Calculated properties

orthorhombic Mg₂CdHgS₂Se₂ (#25) | r2SCAN+D3(BJ) | unit cell volume 203.4 Å³ | number of formula units Z 1
hexagonal CaCdAsCl (#187) | GGA-PBEsol | unit cell volume 111.7 Å³ | number of formula units Z 1
monoclinic Sc₆InBi₂S₃ (#12) | r2SCAN+rVV10 | unit cell volume (Z = 2) 509.7 Å³
Ag5CuSn2 (Pmm2) | MACE-MPA-0 (machine-learned potential) | unit cell volume 149.1 Å³ | number of formula units Z 1